crystal & space group & method & volume [Å³/atom] \\
\hline
Zr2WB2 & P4/mbm & DFT (r2SCAN) & 14 \\
Ga3 Pd2 Sm1 & No. 191 & DFT (r2SCAN) & 18 \\
Ag3 Cd3 Ga11 Te20 & No. 146 & r2SCAN+rVV10 & 31 \\
Au1 Pd1 V1 & No. 15 & DFT (r2SCAN) & 16 \\